Calculations on La_Ba in cubic Ba2GaNbO6 (space group Fm-3m) with r2SCAN with HSE06 band edges (remark: further charges may be stable) yield an E(+/0) - E_VBM of 4.09 eV.